Computed values

Task: estimate the r2SCAN result for the (110) surface of Co2CrGe [Fm-3m] (slab: large).
Answer: energy of nitrogen adsorption with the regularized-restored SCAN (r²SCAN) functional -1.75 eV, energy of oxygen adsorption with the regularized-restored SCAN (r²SCAN) functional -1.30 eV and nitrogen adsorption energy minus oxygen adsorption energy with the r2SCAN meta-GGA functional -0.45 eV